* Sr$_{3}$P$_{6}$O$_{6}$N$_{8}$ (P$\bar{3}$), native O interstitial (O$_\text{i}$): DD-RSH-CAM (remark: further charges may be stable) E(+/2-) - E$_{VBM}$ 2.17 eV, E$_{CBM}$ - E(+/2-) 5.20 eV
* beta-Si$_{3}$N$_{4}$, Si on the N site neighboring interstitial H (Si$_\text{N}$–H$_\text{i}$): PBE0 E(2+/0) - E$_{VBM}$ 2.15 eV, E(0/2-) - E$_{VBM}$ 4.88 eV
* AlInN$_{2}$ (Pmc2$_{1}$), Al-site vacancy (VAl): r²SCAN with HSE06 band edges E(3+/+) - E$_{VBM}$ 0.82 eV, E$_{CBM}$ - E(3+/+) 1.68 eV, E(-/2-) - E$_{VBM}$ 1.89 eV, E$_{CBM}$ - E(-/2-) 0.62 eV, E(2-/3-) - E$_{VBM}$ 2.27 eV, E$_{CBM}$ - E(2-/3-) 0.24 eV
* wurtzite AlN (P6$_{3}$mc), Sc-for-Al substitution (ScAl): DFT-r2SCAN (remark: at or just beyond a band edge in HSE06) E(0/-) - E$_{VBM}$ 5.12 eV
* PbHgP$_{14}$ (Pnma), Si-for-P substitution (SiP), Wyckoff position 4c at (0.09, 0.25, 0.39): r²SCAN with HSE06 band edges (remark: further charges may be stable) E(0/-) - E$_{VBM}$ 0.82 eV, E$_{CBM}$ - E(0/-) 1.22 eV
* ilmenite-type SnCaO$_{3}$, Cr-for-Sn substitution (CrSn): DFT-HSE06 E(2+/+) - E$_{VBM}$ 0.59 eV, E$_{CBM}$ - E(2+/+) 4.21 eV, E(+/0) - E$_{VBM}$ 1.40 eV, E$_{CBM}$ - E(+/0) 3.39 eV, E(0/-) - E$_{VBM}$ 2.55 eV, E$_{CBM}$ - E(0/-) 2.25 eV
* orthorhombic LaS$_{2}$, F-for-S substitution (FS), Wyckoff position 4c at (0.1, 0.25, 0.66): r²SCAN with HSE06 band edges E(+/-) - E$_{VBM}$ 0.90 eV, E$_{CBM}$ - E(+/-) 0.40 eV
* Sr$_{3}$Ba$_{2}$As$_{4}$ (P2$_{1}$/c), interstitial H (H$_\text{i}$): r²SCAN+rVV10 with HSE06 band edges (remark: further charges may be stable) E(+/-) - E$_{VBM}$ 0.56 eV, E$_{CBM}$ - E(+/-) 0.73 eV
* AlLa$_{3}$O$_{6}$ (Cmc2$_{1}$), O-site vacancy (VO), at (0.16, 0.01, 0.27) on the 8b Wyckoff position: DFT-HSE06 E(2+/+) - E$_{VBM}$ 3.53 eV, E$_{CBM}$ - E(2+/+) 2.27 eV, E(+/0) - E$_{VBM}$ 4.69 eV, E$_{CBM}$ - E(+/0) 1.11 eV, E(0/-) - E$_{VBM}$ 5.46 eV, E$_{CBM}$ - E(0/-) 0.34 eV
* BaP$_{3}$ (C2/m), Ge-for-P substitution (GeP), atomic position 4i: 0.41, 0, 0.02: DD-RSH-CAM E(+/0) - E$_{VBM}$ 0.10 eV, E$_{CBM}$ - E(+/0) 1.10 eV, E(0/-) - E$_{VBM}$ 0.47 eV, E$_{CBM}$ - E(0/-) 0.72 eV
* Ba$_{2}$Si$_{3}$O$_{8}$ (P2$_{1}$/c), interstitial H (H$_\text{i}$): DFT-HSE06 E(+/-) - E$_{VBM}$ 4.24 eV, E$_{CBM}$ - E(+/-) 2.06 eV
* Bi$_{2}$WO$_{10}$Te$_{2}$ (C2/c), Pb-for-Bi substitution (PbBi): r²SCAN+rVV10 with HSE06 band edges (remark: further charges may be stable) E(+/-) - E$_{VBM}$ 0.86 eV, E$_{CBM}$ - E(+/-) 3.04 eV